Computed values

According to r2SCAN with HSE06 band edges, Ti on the Ta site in Aurivillius-phase SrBi2Ta2O9 (space group Cmc21) (at the defect's most favorable μ limit) (remark: further charges may be stable) has an energy of formation for net charge +1 with the electron chemical potential at the VBM of 0.36 eV and an energy of formation for net charge -1 with the electron chemical potential at the VBM of 2.19 eV.
At the r2SCAN with HSE06 band edges level, a missing Sr atom in SrS2 (space group I4/mcm) (at the defect's most favorable μ limit) (remark: further charges may be stable) shows an energy of formation for net charge -2 with the electron chemical potential at the VBM of 2.02 eV.
According to r2SCAN+rVV10 with HSE06 band edges, I on Se's site in GaSe (space group C2/m) (site 4i at 0.04 0 0.33, in the growth that favours it most) (remark: further charges may be stable) has an energy of formation for net charge +1 with the electron chemical potential at the VBM of -0.07 eV, an energy of formation for net charge 0 with the electron chemical potential at the VBM of 1.80 eV, an energy of formation for net charge -1 with the electron chemical potential at the VBM of 3.59 eV, an energy of formation for net charge -2 with the electron chemical potential at the VBM of 5.96 eV and an energy of formation for net charge -3 with the electron chemical potential at the VBM of 8.40 eV.
At the r2SCAN with HSE06 band edges level, a missing S atom in distorted perovskite CaHfS3 (Wyckoff 4c, x = 0.47, y = 0.25, z = 0.62, in the chemical potential limit that most favors the defect) (remark: further charges may be stable) shows an energy of formation for net charge +2 with the electron chemical potential at the VBM of -1.79 eV and an energy of formation for net charge +1 with the electron chemical potential at the VBM of 0.33 eV.
At the r2SCAN with HSE06 band edges level, interstitial H in hexagonal InGaO3 (space group P63/mmc) (in the growth that favours it most) shows an energy of formation for net charge +1 with the electron chemical potential at the VBM of -1.61 eV and an energy of formation for net charge 0 with the electron chemical potential at the VBM of 1.64 eV.
At the r2SCAN with HSE06 band edges level, interstitial O in calcite-type ScBO3 (space group R-3c) (in the growth that favours it most) shows an energy of formation for net charge +1 with the electron chemical potential at the VBM of 2.52 eV, an energy of formation for net charge 0 with the electron chemical potential at the VBM of 3.63 eV, an energy of formation for net charge -1 with the electron chemical potential at the VBM of 6.36 eV and an energy of formation for net charge -2 with the electron chemical potential at the VBM of 8.71 eV.
According to r2SCAN with HSE06 band edges, Sb on the Sn site in ZnSnF6 (space group R-3) (at the defect's most favorable μ limit) (remark: further charges may be stable) has an energy of formation for net charge +1 with the electron chemical potential at the VBM of -4.19 eV and an energy of formation for net charge -1 with the electron chemical potential at the VBM of 5.76 eV.
According to r2SCAN with HSE06 band edges, Al on Ti's site in HfTiO4 (space group I41/a) (in the growth that favours it most) has an energy of formation for net charge +1 with the electron chemical potential at the VBM of 0.70 eV, an energy of formation for net charge 0 with the electron chemical potential at the VBM of 1.49 eV and an energy of formation for net charge -1 with the electron chemical potential at the VBM of 2.32 eV.
According to r2SCAN+rVV10 with HSE06 band edges, O on the As site in SrAs (space group P-62m) (Wyck. 4h, x/a = 1/3, y/b = 2/3, z/c = 0.21, growth limit with the lowest defect E_f) (remark: further charges may be stable) has an energy of formation for net charge +1 with the electron chemical potential at the VBM of 2.11 eV, an energy of formation for net charge 0 with the electron chemical potential at the VBM of 2.07 eV and an energy of formation for net charge -1 with the electron chemical potential at the VBM of 2.22 eV.
According to r2SCAN with HSE06 band edges, C on Sb's site in Ga8SbAs7 (space group F-43m) (in the growth that favours it most) has an energy of formation for net charge 0 with the electron chemical potential at the VBM of 1.49 eV and an energy of formation for net charge -1 with the electron chemical potential at the VBM of 1.52 eV.
According to r2SCAN with HSE06 band edges, interstitial Mo in Mg2Mo3O8 (space group P63mc) (in the growth that favours it most) has an energy of formation for net charge +1 with the electron chemical potential at the VBM of 0.84 eV.
According to r2SCAN with HSE06 band edges, a missing Zr atom in cubic BaZrO3 (at the defect's most favorable μ limit) has an energy of formation for net charge +1 with the electron chemical potential at the VBM of 4.77 eV, an energy of formation for net charge 0 with the electron chemical potential at the VBM of 6.07 eV, an energy of formation for net charge -1 with the electron chemical potential at the VBM of 7.75 eV, an energy of formation for net charge -2 with the electron chemical potential at the VBM of 9.77 eV and an energy of formation for net charge -4 with the electron chemical potential at the VBM of 11.69 eV.
At the r2SCAN with HSE06 band edges level, antisite As on the Se sublattice in CuAl3As2Se2 (space group P-4m2) (at the defect's most favorable μ limit) shows an energy of formation for net charge 0 with the electron chemical potential at the VBM of 1.09 eV and an energy of formation for net charge -1 with the electron chemical potential at the VBM of 1.52 eV.
According to r2SCAN with HSE06 band edges, a native Ga interstitial in α′-Ga2S3 (space group Cc) (at the defect's most favorable μ limit) (remark: further charges may be stable) has an energy of formation for net charge -3 with the electron chemical potential at the VBM of 11.40 eV.
According to r2SCAN with HSE06 band edges, Cl on the O site in K5Y2Si4O13F (space group P21/m) (Wyckoff site 2e at 0.72, 0.25, 0.49, growth conditions giving the lowest defect formation energy) has an energy of formation for net charge +1 with the electron chemical potential at the VBM of -1.52 eV, an energy of formation for net charge 0 with the electron chemical potential at the VBM of 3.56 eV and an energy of formation for net charge -1 with the electron chemical potential at the VBM of 7.92 eV.
At the r2SCAN with HSE06 band edges level, F on the O site in TiAs2O7 (space group C2/c) (Wyckoff position 8f (0.11, 0.18, 0.13), at the chemical potential limit most favorable to the defect) shows an energy of formation for net charge +1 with the electron chemical potential at the VBM of -2.05 eV and an energy of formation for net charge -1 with the electron chemical potential at the VBM of 4.57 eV.
According to r2SCAN with HSE06 band edges, C on the O site in Sc2WO6 (space group P42/mnm) (8j position, fractional coordinates 0.31, 0.31, 0.35, at the defect's most favourable allowed chemical potentials) (remark: further charges may be stable) has an energy of formation for net charge +4 with the electron chemical potential at the VBM of -5.25 eV, an energy of formation for net charge +3 with the electron chemical potential at the VBM of -2.90 eV, an energy of formation for net charge +1 with the electron chemical potential at the VBM of 2.71 eV, an energy of formation for net charge 0 with the electron chemical potential at the VBM of 5.23 eV and an energy of formation for net charge -1 with the electron chemical potential at the VBM of 7.84 eV.
According to r2SCAN with HSE06 band edges, a missing Zn atom in Ba2ZnSi2O7 (space group C2/c) (at the defect's most favorable μ limit) has an energy of formation for net charge +2 with the electron chemical potential at the VBM of 2.55 eV, an energy of formation for net charge +1 with the electron chemical potential at the VBM of 3.56 eV, an energy of formation for net charge -1 with the electron chemical potential at the VBM of 5.79 eV and an energy of formation for net charge -2 with the electron chemical potential at the VBM of 8.13 eV.
At the r2SCAN with HSE06 band edges level, a missing O atom in LiHo3Ge2O8F2 (space group C2/c) (Wyckoff position 8f (0.23, 0.41, 0.67), at the chemical potential limit most favorable to the defect) (remark: further charges may be stable) shows an energy of formation for net charge +2 with the electron chemical potential at the VBM of -4.75 eV, an energy of formation for net charge +1 with the electron chemical potential at the VBM of -1.55 eV and an energy of formation for net charge 0 with the electron chemical potential at the VBM of 1.00 eV.
At the r2SCAN with HSE06 band edges level, a native F interstitial in Rb2ThF6 (space group P-62m) (at the defect's most favorable μ limit) shows an energy of formation for net charge 0 with the electron chemical potential at the VBM of 1.69 eV and an energy of formation for net charge -1 with the electron chemical potential at the VBM of 3.87 eV.
According to r2SCAN+rVV10 with HSE06 band edges, a native Mo interstitial in hexagonal MoTe2 (at the defect's most favorable μ limit) has an energy of formation for net charge +2 with the electron chemical potential at the VBM of 1.83 eV, an energy of formation for net charge +1 with the electron chemical potential at the VBM of 2.29 eV, an energy of formation for net charge 0 with the electron chemical potential at the VBM of 3.14 eV, an energy of formation for net charge -1 with the electron chemical potential at the VBM of 4.13 eV and an energy of formation for net charge -2 with the electron chemical potential at the VBM of 5.58 eV.
At the r2SCAN with HSE06 band edges level, a native Bi interstitial in rhombohedral BiAlO3 (at the defect's most favorable μ limit) (remark: further charges may be stable) shows an energy of formation for net charge +2 with the electron chemical potential at the VBM of 4.06 eV, an energy of formation for net charge +1 with the electron chemical potential at the VBM of 7.09 eV, an energy of formation for net charge 0 with the electron chemical potential at the VBM of 10.80 eV and an energy of formation for net charge -1 with the electron chemical potential at the VBM of 14.11 eV.
At the r2SCAN with HSE06 band edges level, a missing Ge atom in SrMgGe (space group Pnma) (at the defect's most favorable μ limit) shows an energy of formation for net charge +2 with the electron chemical potential at the VBM of 0.98 eV, an energy of formation for net charge +1 with the electron chemical potential at the VBM of 1.09 eV and an energy of formation for net charge 0 with the electron chemical potential at the VBM of 1.42 eV.
According to r2SCAN+rVV10 with HSE06 band edges, a missing Cs atom in CsSbH2Cl8 (space group P-1) (chemical potentials set by the host's decomposition products) (remark: further charges may be stable) has an energy of formation for net charge 0 with the electron chemical potential at the VBM of 0.79 eV and an energy of formation for net charge -1 with the electron chemical potential at the VBM of 2.41 eV.
According to r2SCAN+rVV10 with HSE06 band edges, antisite Se on the As sublattice in Ga5As3Se3 (space group Pmm2) (2g position, fractional coordinates 0, 0.17, 0.76, growth environment where the defect forms most readily) has an energy of formation for net charge +1 with the electron chemical potential at the VBM of -0.13 eV, an energy of formation for net charge 0 with the electron chemical potential at the VBM of 1.33 eV and an energy of formation for net charge -1 with the electron chemical potential at the VBM of 3.02 eV.
At the r2SCAN with HSE06 band edges level, Si on the Al site in CaAl2O4-II (Wyckoff site 4e at 0.23, 0.06, 0.37, growth conditions giving the lowest defect formation energy) (remark: further charges may be stable) shows an energy of formation for net charge +1 with the electron chemical potential at the VBM of -3.95 eV and an energy of formation for net charge -1 with the electron chemical potential at the VBM of 8.35 eV.
At the r2SCAN with HSE06 band edges level, Mg on Al's site in MgAl2O4 spinel (space group Fd-3m) (in the growth that favours it most) (remark: further charges may be stable) shows an energy of formation for net charge +1 with the electron chemical potential at the VBM of 2.18 eV, an energy of formation for net charge 0 with the electron chemical potential at the VBM of 1.72 eV and an energy of formation for net charge -1 with the electron chemical potential at the VBM of 3.39 eV.
According to r2SCAN+rVV10 with HSE06 band edges, Si on the P site in ordered Sr0.5Ca0.5P (space group P-62m) (Wyckoff site 2e at 0, 0, 0.19, growth conditions giving the lowest defect formation energy) has an energy of formation for net charge +2 with the electron chemical potential at the VBM of 2.62 eV, an energy of formation for net charge +1 with the electron chemical potential at the VBM of 2.12 eV, an energy of formation for net charge 0 with the electron chemical potential at the VBM of 2.32 eV and an energy of formation for net charge -1 with the electron chemical potential at the VBM of 2.93 eV.
At the r2SCAN with HSE06 band edges level, K on the Ba site in BaAl2O(BO3)2 (space group R32) (at the defect's most favorable μ limit) (remark: further charges may be stable) shows an energy of formation for net charge 0 with the electron chemical potential at the VBM of 1.73 eV and an energy of formation for net charge -1 with the electron chemical potential at the VBM of 3.25 eV.
According to r2SCAN+rVV10 with HSE06 band edges, a missing Ag atom in K5AgO2S (space group P4/mmm) (at the defect's most favorable μ limit) has an energy of formation for net charge +2 with the electron chemical potential at the VBM of 1.63 eV, an energy of formation for net charge +1 with the electron chemical potential at the VBM of 1.17 eV, an energy of formation for net charge 0 with the electron chemical potential at the VBM of 2.04 eV and an energy of formation for net charge -1 with the electron chemical potential at the VBM of 3.62 eV.
At the r2SCAN+rVV10 with HSE06 band edges level, an interstitial H atom in ordered SiSe1.5S0.5 (space group Cm) (at the defect's most favorable μ limit) shows an energy of formation for net charge +1 with the electron chemical potential at the VBM of 0.47 eV and an energy of formation for net charge -1 with the electron chemical potential at the VBM of 3.88 eV.
According to r2SCAN with HSE06 band edges, P on the S site in NaErS2 (space group R-3m) (at the defect's most favorable μ limit) has an energy of formation for net charge +3 with the electron chemical potential at the VBM of 0.70 eV, an energy of formation for net charge +2 with the electron chemical potential at the VBM of 0.47 eV, an energy of formation for net charge +1 with the electron chemical potential at the VBM of 0.94 eV, an energy of formation for net charge 0 with the electron chemical potential at the VBM of 1.58 eV and an energy of formation for net charge -1 with the electron chemical potential at the VBM of 2.82 eV.